Simulation summary

Within BEEF-vdW, Li4Mg3O5 (R-3m) is found to have a cell volume V (hexagonal axes, Z = 3) of 324.4 Å³.

cubic CaZn (Pm3̄m, no. 221) was studied in HSE06, where its cell volume V (Z = 1) equals 51.12 Å³.

tetragonal Zn₃Mn₉O₁₆ (P4̄m2, no. 115) was studied in r2SCAN, where its cell volume V (Z = 1) equals 303.5 Å³.

monoclinic TiO(SeO₄) (Cc, no. 9) was studied in r2SCAN+rVV10, where its cell volume V (56 atoms) equals 719.6 Å³.

Within r2SCAN, η-carbide W₆Co₆C is found to have a cell volume V (104 atoms) of 1291 Å³.

rhombohedral Hg₅S₂Se₂Te (R3m, no. 160) was studied in RPBE, where its cell volume V (hexagonal axes) equals 970.2 Å³, its number of atoms in the cell equals 30 and its volume per atom equals 32.34 Å³.

Ca5Zn4Ga (P4/mmm) was studied in r2SCAN, where its cell volume V equals 244.0 Å³ and its number of formula units Z equals 1.

Ba2MgTeO6 (Fm-3m) was studied in r2SCAN, where its cell volume V (40 atoms) equals 536.7 Å³.

orthorhombic Mg₂HgSTe₂ (Imm2, no. 44) was studied in HISS, where its cell volume V (12 atoms) equals 361.7 Å³.

monoclinic SnS (P2₁/m, no. 11) was studied in PBEsol, where its cell volume V equals 91.99 Å³ and its number of atoms in the cell equals 4.

cubic perovskite ScLaO3 (Pm-3m) was studied in PBE, where its cell volume V (Z = 1) equals 67.27 Å³.

orthorhombic perovskite CaMnO₃ was studied in HSE06, where its cell volume V (Z = 4) equals 203.6 Å³ and its volume per atom equals 10.18 Å³.

monoclinic K₃Mo₁₀O₃₀ (C2/m, no. 12) was studied in PBE, where its cell volume V equals 1295 Å³ and its number of atoms in the cell equals 86.

AgCu3O2 (R-3m) was studied in PBE+U (remark: doubtful: it relaxed to a cell whose proportions differ from the given one's by over 8%), where its cell volume V (hexagonal axes, 18 atoms) equals 271.8 Å³.

Within LDA, monoclinic C₁₀H₄Cl₄N₂O₂ (C2/c, no. 15) is found to have a cell volume V of 1058 Å³ and a number of formula units Z of 4.

Within r2SCAN+rVV10, cubic Rb₂SnBr₆ is found to have a cell volume V of 1187 Å³, a number of atoms in the cell of 36 and a volume per atom of 32.97 Å³.

orthorhombic PtCd₄ (Ccce, no. 68) was studied in LDA, where its cell volume V equals 442.6 Å³ and its number of atoms in the cell equals 20.

Within MS2, cubic Laves phase ZrV₂ is found to have a cell volume V of 394.8 Å³ and a number of atoms in the cell of 24.

Zr2Sb (I4/mmm) was studied in MACE-MPA-0 (machine-learned potential), where its cell volume V equals 270.5 Å³ and its number of atoms in the cell equals 12.

Within PET-OMat-S (machine-learned potential), tetragonal HgMgSeTe (P4̄m2, no. 115) is found to have a cell volume V (8 atoms) of 256.4 Å³.

Within PET-MAD (a learned potential that was trained on r2SCAN), at its own relaxed structure and not DFT's, scheelite-type SrWO₄ is found to have a cell volume V of 351.1 Å³ and a number of formula units Z of 4.

HfPt2S2Se4 (Cm) was studied in rVV10, where its cell volume V (18 atoms) equals 405.1 Å³.

Within PBE, trigonal AuCuPdSn (P3m1, no. 156) is found to have a cell volume V of 78.20 Å³ and a number of formula units Z of 1.

Within rVV10, rhombohedral Ni₃TeO₆ (R3, no. 146) is found to have a cell volume V (hexagonal axes, 30 atoms) of 324.3 Å³.

Within PBEsol, cubic Ce₃Ru₂ZnN (Fd3̄m, no. 227) is found to have a cell volume V (112 atoms) of 1967 Å³.

Within r2SCAN+SOC, monoclinic Sr₂YAgSe₄ (P2/m, no. 10) is found to have a cell volume V of 218.6 Å³ and a number of formula units Z of 1.

Within PBEsol, orthorhombic CrNiP (Pnma, no. 62) (remark: not the ground state) is found to have a cell volume V of 131.1 Å³ and a number of formula units Z of 4.

tetragonal Ag₆TaNbS₈ (P4̄m2, no. 115) was studied in HSE06, where its cell volume V equals 460.5 Å³, its number of atoms in the cell equals 16 and its volume per atom equals 28.78 Å³.

orthorhombic Al₂SSe₂ (Imm2, no. 44) was studied in r2SCAN, where its cell volume V (10 atoms) equals 243.2 Å³.

NaBi3V2O10 (P1) was studied in r2SCAN, where its cell volume V (Z = 1) equals 240.5 Å³.

Within MACE-MPA-0 (machine-learned potential), rhombohedral InGa₂AlO₆ (R3, no. 146) is found to have a cell volume V (hexagonal axes) of 310.4 Å³, a number of formula units Z of 3 and a volume per atom of 10.35 Å³.

pseudo-hollandite TlCr₅Se₈ was studied in BLYP, where its cell volume V equals 656.3 Å³ and its number of atoms in the cell equals 28.